Simulation summary

With BLYP+D3, we obtain for Ba2BiSbO6 (C2/m) (+3% uniaxial strain along [100]) a theoretical band gap of 1.2 eV.